crystal & symmetry & theory & result \\
\hline
Pt$_3$Tc & I4/mmm, #139 & r²SCAN & unit cell volume 119.9 Å³; number of atoms in the cell 8 \\
Sn$_3$HgS$_4$ & R$\bar{3}$m, #166 & r²SCAN & unit-cell volume (hexagonal axes, Z = 3) 564.1 Å³; volume per atom 23.51 Å³ \\
MoSSe & P$\bar{6}$m2, #187 & r2SCAN+rVV10 & cell volume (6 atoms) 115.9 Å³; volume per atom 19.32 Å³ \\
BaSiSe$_3$ & C2/m, #12 & PBEsol & volume of the unit cell 553.9 Å³; number of formula units Z 4 \\